LaGaSe$_{3}$ (Pm$\bar{3}$m) by DFT-PBE -> volume of the unit cell (5 atoms) 125.3 Å³